Calculated properties

formula & case & theory & remark & formation energy with Fermi level in mid gap [eV] \\
\hline
B3 MgSe & vacancy on the magnesium sublattice (VMg), optimal growth conditions for forming the defect & r2SCAN+rVV10 with HSE06 band edges & further charges may be stable & 1.81 \\